First-principles data

Task: estimate the r2SCAN meta-GGA result for Ca3RhZn8 (space group R3m).
Answer: states at the Fermi level per eV per atom of its element (Ca 3d) 0.58, states at the Fermi level per eV per atom of its element (Rh 4d) 0.66 and states at the Fermi level per eV per atom of its element (Zn 3d) 0.008

Q: What does r2SCAN meta-GGA give for Ni2RuY3 (space group P4/mmm) (using the Y3RuAu2 cell parameters)?
A: The density of states within about 0.2 eV of the Fermi level is 0.588 states/eV per atom, the Drude plasma energy (mean over directions) is 4.217 eV, the Drude plasma energy (in the basal plane) is 3.698 eV, the Drude plasma energy (along c) is 5.098 eV, the resistivity times mean free path, ρλ (mean over directions) is 14.59 10⁻¹⁶ Ω m² and the resistivity times mean free path, ρλ (in the basal plane) is 18.08 10⁻¹⁶ Ω m².

Q: What does r2SCAN meta-GGA give for C2Hf3N(010) (space group Immm) (C2Hf3N termination above C2Hf3N)?
A: The work function is 3.00 eV.

Task: estimate the DFT (PBEsol) result for B2CSe (space group I-42d) (at 5 GPa).
Answer: lowest optical phonon at the zone centre (negative if imaginary) 243.2 cm⁻¹

Task: estimate the r2SCAN meta-GGA result for HgMgO2 (space group R-3m).
Answer: isochoric specific heat at 298 K 0.309 J/(g K)

Q: What does SevenNet-l3i5 (machine-learned potential) give for P4Zr3 (space group I-43d)?
A: The lowest optical phonon at the zone centre (negative if imaginary) is 87.13 cm⁻¹.

Task: estimate the r2SCAN+rVV10 result for Al0.61Sr0.25Ti0.14O1.445 glass (remark: a learned potential made the glass).
Answer: harmonic heat capacity (100 K) 0.235 J/(g K), harmonic heat capacity (150 K) 0.365 J/(g K), harmonic heat capacity (200 K) 0.473 J/(g K), harmonic heat capacity (250 K) 0.558 J/(g K), harmonic heat capacity (300 K) 0.625 J/(g K) and harmonic heat capacity (400 K) 0.715 J/(g K)

Task: estimate the DFT (PBEsol) result for IrPt4 (space group I4/m).
Answer: density of states within about 0.4 eV of the Fermi level 1.379 states/eV per atom and highest zone-centre vibration of the computed cell 197.8 cm⁻¹

Task: estimate the r2SCAN meta-GGA result for Mg5Sb4 (space group Cmce).
Answer: states at the Fermi level per eV per atom of its element (Sb 5s) 0.019 and states at the Fermi level per eV per atom of its element (Sb 5p) 0.31

Q: What does r2SCAN with HSE06 band edges give for Cl at the O position (ClO) in CdCsO9P3 (space group Pnma) (growth environment most conducive to this defect, lattice site 4c (0.36, 0.25, 0.57))?
A: The formation energy with Fermi level at valence band top (charge +1) is -1.79 eV, the formation energy with Fermi level at valence band top (charge 0) is 2.52 eV and the formation energy with Fermi level at valence band top (charge -1) is 5.46 eV.

Task: estimate the r2SCAN meta-GGA result for Pd3RhSc4 (space group P4/mmm).
Answer: highest phonon energy 36 meV

Q: What does r2SCAN meta-GGA give for ErGeTi (space group P4/nmm)?
A: The unscreened plasma energy of free electrons is 2.82 eV, the least unscreened plasma energy over polarisations is 1.63 eV, the lowest plasmon is 15.92 eV, the sunlight absorbed by an opaque piece is 52 %, the daylight through a 10 nm film is 25 % and the width of hyperbolic range is 0.00 eV.